We ran DFT (r2SCAN) on cubic gallium titanium sulfide (GaTi2S4) (Fd-3m, #227) and found that its net magnetization is 0.0 μ_B/atom. We ran hybrid DFT (HSE06) on monoclinic K4Pd(PO4)2 (C2/m, #12) and found that its net magnetization is 0.0 μ_B/atom. We ran DFT (r2SCAN) on SrNiIrAs2 (I-4m2) and found that its net magnetization is 0.2 μ_B/atom. When cubic niobium cobalt silicide (NbCoSi) (F-43m, #216) (at the lattice parameters of MoCoSi) is calculated with WC, the net magnetization is 0.0 μ_B/atom. We ran r2SCAN+U on trigonal tantalum vanadium oxide (Ta2VO6) (P-31m, #162) and found that its net magnetization is 0.0 μ_B/atom. We ran DFT (r2SCAN) on trigonal rubidium chromium osmium oxide (RbCrOsO6) (P312, #149) and found that its net magnetization is 0.0 μ_B/atom. When TlIn5Se7 (P21/m) is calculated with r2SCAN+rVV10, the net magnetization is 0.0 μ_B/atom. We ran B3LYP on BaMnZnF6 (P312) and found that its net magnetization is 0.6 μ_B/atom. We ran r2SCAN0 on antipolar orthorhombic ZrO2 and found that its net magnetization is 0.0 μ_B/atom. When tetragonal Rb2CuCl2F4 (I4/mmm, #139) is calculated with DFT (r2SCAN), the net magnetization is 0.0 μ_B/atom. When PdSiTe2 (I-42d) is calculated with HSE06+D3, the net magnetization is 0.0 μ_B/atom. When tetragonal intermetallic Ni3Au (I4/mmm, #139) is calculated with DFT (r2SCAN), the net magnetization is 0.5 μ_B/atom. As measured, Ni0.75Au0.25 (alloy, Fm-3m) has a saturation moment per atom of 0.32 μB (quenched solid solution, from saturation magnetisation extrapolated to 0 K). We ran DFT (r2SCAN) on cubic bismuth osmium oxide (Bi12OsO20) (I23, #197) and found that its net magnetization is 0.0 μ_B/atom. When cubic intermetallic Pd2MnIn (Fm-3m, #225) is calculated with DFT (r2SCAN) (remark: the magnetic order is undecided), the net magnetization is 1.1 μ_B/atom. When tetragonal thallium manganese bromide (Tl4MnBr6) (P4/mnc, #128) is calculated with r2SCAN+U+rVV10, the net magnetization is 0.0 μ_B/atom. We ran DFT (r2SCAN) on cubic beryllium rhodium oxide (BeRh2O4) (Fd-3m, #227) and found that its net magnetization is 0.0 μ_B/atom. We ran DFT (r2SCAN) on orthorhombic intermetallic ScMgGa2 (Amm2, #38) and found that its net magnetization is 0.0 μ_B/atom. When rhombohedral intermetallic IrCo4 (R-3m, #166) is calculated with DFT (r2SCAN), the net magnetization is 1.7 μ_B/atom. We ran r2SCAN+rVV10 on KFe(CO)3(CN)3 (R-3) and found that its net magnetization is 0.0 μ_B/atom. When orthorhombic yttrium tungsten boride (YWB4) (Pbam, #55) is calculated with r2SCAN+rVV10, the net magnetization is 0.0 μ_B/atom. When trigonal thallium magnesium plutonium chloride (TlMgPuCl6) (P-31c, #163) is calculated with r2SCAN+U, the net magnetization is 0.6 μ_B/atom. We ran DFT (r2SCAN) on monoclinic Sr2RuSbO6 (P2_1/c, #14) and found that its net magnetization is 0.0 μ_B/atom. We ran DFT (r2SCAN) on SrAl12O19 (P63mc) and found that its net magnetization is 0.0 μ_B/atom. When TiNiRuPt (Pmmm) is calculated with DFT (r2SCAN), the net magnetization is 0.2 μ_B/atom. We ran DFT (r2SCAN) on DyAuSn (P63mc) (remark: 4f moments left out) and found that its net magnetization is 0.0 μ_B/atom. When rhombohedral ZnInAsTe (R3m, #160) is calculated with DFT (r2SCAN), the net magnetization is 0.0 μ_B/atom. We ran r2SCAN+rVV10 on InMoAs22Te12Se24 (P1) and found that its net magnetization is 0.0 μ_B/atom. We ran DFT (r2SCAN) on KGd(SO4)2·H2O (P21/c) and found that its net magnetization is 0.5 μ_B/atom. When monoclinic calcium chromium sulfide (CaCr2S4) (P2/m, #10) (moments aligned in the same direction) is calculated with TASK, the net magnetization is 0.9 μ_B/atom. When orthorhombic rubidium zinc chloride (RbZnCl3) (Cmc2_1, #36) is calculated with r2SCAN+rVV10, the net magnetization is 0.0 μ_B/atom. When Ba3InRuIrO9 (P63mc) is calculated with DFT (r2SCAN), the net magnetization is 0.0 μ_B/atom. When β-B2O3 (Cmc2_1, #36) is calculated with DFT (r2SCAN), the net magnetization is 0.0 μ_B/atom.